DFT results

Within r2SCAN, Y4AsTe3 (Cmmm) is found to have a resistivity at 300 K of 43.4 μΩ cm.
Within r2SCAN+U, MgNiP2O7 (P21/c) is found to have an electron density of states mass of 30 m_e, an effective density of conduction states at 300 K of 4.2e+21 per cm³, a distance to the next conduction band of its spin of 0.00 eV, a hole mass of 10 m_e, a hole density of states mass of 7.0 m_e and an effective density of valence states at 300 K of 4.7e+20 per cm³.